Computed values

bismuthyl nitrate (BiO(NO3)) [Ibca]
functional: optB86b-vdW
total spin moment: 0.00 μB/formula unit

Cu8Fe2O5(PO4)4 [C2]
functional: r2SCAN+U
net moment: 0.00 μB/formula unit

MnFe2Ni [P-6m2]
functional: PBEsol
remark: doubtful; another spin order may be lower
magnetic moment per formula unit: 1.36 μB

CeIr2Zn2 [I4/mmm]
functional: r2SCAN
remark: the magnetic order is undecided
net magnetic moment: 0.98 μB/formula unit

OsMnCoSi [F-43m]
functional: PBEsol
remark: another spin order may be lower
magnetic moment: 4.0 μB per formula unit

PdCoNi [P-6m2]
functional: LDA (VWN)
remark: another spin order may be lower
magnetic moment: 2.87 μB per formula unit

Ni17Rh2O20 [P-1]
functional: r2SCAN+U
total magnetic moment: 2.00 μB per formula unit

RuCo5 [C2/m]
functional: r2SCAN
remark: another spin order may be lower
magnetic moment: 9.88 μB per formula unit